[r²SCAN] InAl2F9 (space group P321), at a temperature of 300 K: intragranular κ_lat along the a axis (grain size 100 nm) = 2.7 W m-1 K-1, lattice thermal conductivity κL of an individual 100 nm crystallite along the b axis = 2.7 W m-1 K-1, grain-interior phonon thermal conductivity parallel to c at 100 nm grain size = 3.6 W m-1 K-1
[r²SCAN] SrCoOSe (space group P6_3mc), at a temperature of 600 K: intragranular κ_lat along the a axis (grain size 100 nm) = 3.4 W m-1 K-1, lattice thermal conductivity κL of an individual 100 nm crystallite along the b axis = 3.4 W m-1 K-1, grain-interior phonon thermal conductivity parallel to c at 100 nm grain size = 1.7 W m-1 K-1
[r²SCAN] MgMnVS4 (space group Imm2), at a temperature of 600 K (remark: metallic, and in good metals electrons carry most of the heat; the lattice part leaves out scattering by electrons, so may be too high): intragranular κ_lat along the a axis (grain size 100 nm) = 2.0 W m-1 K-1, lattice thermal conductivity κL of an individual 100 nm crystallite along the b axis = 1.9 W m-1 K-1, grain-interior phonon thermal conductivity parallel to c at 100 nm grain size = 1.9 W m-1 K-1
[r²SCAN] SmBi2O4Cl (space group P4/mmm), at 600 K: intragranular κ_lat along the a axis (grain size 100 nm) = 3.6 W m-1 K-1, lattice thermal conductivity κL of an individual 100 nm crystallite along the b axis = 3.6 W m-1 K-1, grain-interior phonon thermal conductivity parallel to c at 100 nm grain size = 0.59 W m-1 K-1
[r2SCAN+rVV10] Cu3NbTe2Se2 (space group Cmm2), at a temperature of 600 K: intragranular κ_lat along the a axis (grain size 100 nm) = 1.7 W m-1 K-1, lattice thermal conductivity κL of an individual 100 nm crystallite along the b axis = 1.6 W m-1 K-1, grain-interior phonon thermal conductivity parallel to c at 100 nm grain size = 1.6 W m-1 K-1
[r2SCAN+U] LaNiO2 (space group P4/mmm), at 600 K: intragranular κ_lat along the a axis (grain size 100 nm) = 3.2 W m-1 K-1, lattice thermal conductivity κL of an individual 100 nm crystallite along the b axis = 3.2 W m-1 K-1, grain-interior phonon thermal conductivity parallel to c at 100 nm grain size = 2.6 W m-1 K-1
[r²SCAN] GdLu3S6 (space group P2_1/m), at a temperature of 300 K: intragranular κ_lat along the a axis (grain size 100 nm) = 1.5 W m-1 K-1, lattice thermal conductivity κL of an individual 100 nm crystallite along the b axis = 3.2 W m-1 K-1, grain-interior phonon thermal conductivity parallel to c at 100 nm grain size = 1.9 W m-1 K-1
[r²SCAN] Na2MgGeO4 (space group Pc), at a temperature of 600 K: intragranular κ_lat along the a axis (grain size 100 nm) = 2.9 W m-1 K-1, lattice thermal conductivity κL of an individual 100 nm crystallite along the b axis = 2.5 W m-1 K-1, grain-interior phonon thermal conductivity parallel to c at 100 nm grain size = 3.3 W m-1 K-1
[r2SCAN+U] CuNiP2O7 (space group C2), at a temperature of 300 K: intragranular κ_lat along the a axis (grain size 100 nm) = 1.3 W m-1 K-1, lattice thermal conductivity κL of an individual 100 nm crystallite along the b axis = 1.6 W m-1 K-1, grain-interior phonon thermal conductivity parallel to c at 100 nm grain size = 1.6 W m-1 K-1
[r²SCAN] Cs2UO4 (space group I4/mmm), at a temperature of 300 K: intragranular κ_lat along the a axis (grain size 100 nm) = 4.2 W m-1 K-1, lattice thermal conductivity κL of an individual 100 nm crystallite along the b axis = 4.2 W m-1 K-1, grain-interior phonon thermal conductivity parallel to c at 100 nm grain size = 0.96 W m-1 K-1
[r²SCAN] LaBiO3 (space group Pnma), at 600 K: intragranular κ_lat along the a axis (grain size 100 nm) = 1.6 W m-1 K-1, lattice thermal conductivity κL of an individual 100 nm crystallite along the b axis = 1.8 W m-1 K-1, grain-interior phonon thermal conductivity parallel to c at 100 nm grain size = 1.7 W m-1 K-1
[r²SCAN] Ca4As2S (space group I-42d), at a temperature of 300 K: intragranular κ_lat along the a axis (grain size 100 nm) = 1.6 W m-1 K-1, lattice thermal conductivity κL of an individual 100 nm crystallite along the b axis = 1.6 W m-1 K-1, grain-interior phonon thermal conductivity parallel to c at 100 nm grain size = 2.0 W m-1 K-1
[r²SCAN] ScAlO3 (space group P21/m), at 300 K: intragranular κ_lat along the a axis (grain size 100 nm) = 13 W m-1 K-1, lattice thermal conductivity κL of an individual 100 nm crystallite along the b axis = 20 W m-1 K-1, grain-interior phonon thermal conductivity parallel to c at 100 nm grain size = 12 W m-1 K-1
[r²SCAN] SrPdPt2O6 (space group Cmmm), at a temperature of 600 K: intragranular κ_lat along the a axis (grain size 100 nm) = 9.0 W m-1 K-1, lattice thermal conductivity κL of an individual 100 nm crystallite along the b axis = 7.2 W m-1 K-1, grain-interior phonon thermal conductivity parallel to c at 100 nm grain size = 14 W m-1 K-1
[r²SCAN] SrGeWO6 (space group P312), at a temperature of 300 K: intragranular κ_lat along the a axis (grain size 100 nm) = 3.5 W m-1 K-1, lattice thermal conductivity κL of an individual 100 nm crystallite along the b axis = 3.5 W m-1 K-1, grain-interior phonon thermal conductivity parallel to c at 100 nm grain size = 2.1 W m-1 K-1
[r²SCAN] NaCaLaH6 (space group P3), at a temperature of 300 K: intragranular κ_lat along the a axis (grain size 100 nm) = 1.1 W m-1 K-1, lattice thermal conductivity κL of an individual 100 nm crystallite along the b axis = 1.1 W m-1 K-1, grain-interior phonon thermal conductivity parallel to c at 100 nm grain size = 3.5 W m-1 K-1
[r²SCAN] GdSF (space group P4/nmm), at a temperature of 600 K: intragranular κ_lat along the a axis (grain size 100 nm) = 2.2 W m-1 K-1, lattice thermal conductivity κL of an individual 100 nm crystallite along the b axis = 2.2 W m-1 K-1, grain-interior phonon thermal conductivity parallel to c at 100 nm grain size = 1.8 W m-1 K-1
[r2SCAN+rVV10] BiSiTe3 (space group R-3), at a temperature of 600 K: intragranular κ_lat along the a axis (grain size 100 nm) = 1.0 W m-1 K-1, lattice thermal conductivity κL of an individual 100 nm crystallite along the b axis = 1.0 W m-1 K-1, grain-interior phonon thermal conductivity parallel to c at 100 nm grain size = 0.29 W m-1 K-1
[r2SCAN+rVV10] SrHfTe3 (space group C2/m), at a temperature of 600 K: intragranular κ_lat along the a axis (grain size 100 nm) = 0.93 W m-1 K-1, lattice thermal conductivity κL of an individual 100 nm crystallite along the b axis = 0.83 W m-1 K-1, grain-interior phonon thermal conductivity parallel to c at 100 nm grain size = 0.61 W m-1 K-1
[r2SCAN+U] CrTiAsO6 (space group P-31c), at a temperature of 600 K: intragranular κ_lat along the a axis (grain size 100 nm) = 5.0 W m-1 K-1, lattice thermal conductivity κL of an individual 100 nm crystallite along the b axis = 5.0 W m-1 K-1, grain-interior phonon thermal conductivity parallel to c at 100 nm grain size = 4.5 W m-1 K-1
[r²SCAN] YSF (space group Pnma), at a temperature of 300 K: intragranular κ_lat along the a axis (grain size 100 nm) = 1.9 W m-1 K-1, lattice thermal conductivity κL of an individual 100 nm crystallite along the b axis = 4.5 W m-1 K-1, grain-interior phonon thermal conductivity parallel to c at 100 nm grain size = 3.3 W m-1 K-1
[r2SCAN+rVV10] ThP2S6 (space group P4_2/m), at a temperature of 600 K: intragranular κ_lat along the a axis (grain size 100 nm) = 0.66 W m-1 K-1, lattice thermal conductivity κL of an individual 100 nm crystallite along the b axis = 0.66 W m-1 K-1, grain-interior phonon thermal conductivity parallel to c at 100 nm grain size = 0.91 W m-1 K-1
[r2SCAN+U] Ni(VO)2(PO4)2 (space group P2_1/c), at a temperature of 600 K: intragranular κ_lat along the a axis (grain size 100 nm) = 3.1 W m-1 K-1, lattice thermal conductivity κL of an individual 100 nm crystallite along the b axis = 2.5 W m-1 K-1, grain-interior phonon thermal conductivity parallel to c at 100 nm grain size = 2.2 W m-1 K-1
[r²SCAN] Y3MnInS7 (space group P6_3), at a temperature of 300 K: intragranular κ_lat along the a axis (grain size 100 nm) = 0.83 W m-1 K-1, lattice thermal conductivity κL of an individual 100 nm crystallite along the b axis = 0.83 W m-1 K-1, grain-interior phonon thermal conductivity parallel to c at 100 nm grain size = 1.2 W m-1 K-1